Compound, Symmetry, Theory, Result
orthorhombic LaBO3, "Pmma, #51", r2SCAN meta-GGA, volume of the conventional unit cell 1067 Å³; number of formula units Z 16; volume per atom 13.34 Å³
tetragonal Ga2MoVHf2, "P-4m2, #115", WC, unit cell volume (Z = 1) 100.6 Å³; volume per atom 16.77 Å³
cubic Os3Si, "Fm-3m, #225", rVV10, unit cell volume (16 atoms) 233.7 Å³
Ca2La4Sn2PN, I4/mmm, HSE06 hybrid DFT, unit cell volume 582.2 Å³; number of formula units Z 2
Cs2TlAs, Amm2, DFT (PBEsol), unit-cell volume 339.0 Å³; number of formula units Z 2
tetragonal Hf2Mn2CSi2, "I4/mmm, #139", DFT (PBEsol), unit-cell volume 186.5 Å³; number of formula units Z 2; volume per atom 13.32 Å³
antifluorite Rb2Se, "Fm-3m, #225", r2SCAN meta-GGA, volume of the unit cell (Z = 4) 522.1 Å³
orthorhombic TiPt2Ge, "Pmm2, #25", r2SCAN meta-GGA, unit-cell volume (Z = 20) 1339 Å³
orthorhombic Ga2MgGeN4, "Cmc21, #36", r2SCAN meta-GGA, unit cell volume 368.6 Å³; number of formula units Z 4; volume per atom 11.52 Å³
tetragonal CdFr2H4, "I4/mmm, #139", r2SCAN+SOC, unit cell volume 300.0 Å³; number of atoms in the cell 14
monoclinic Bi3PbBa4O12, "P2/m, #10", r2SCAN meta-GGA, conventional cell volume (20 atoms) 327.6 Å³; volume per atom 16.38 Å³
tetragonal TaB2, "I41/amd, #141", r2SCAN+rVV10, cell volume (12 atoms) 108.6 Å³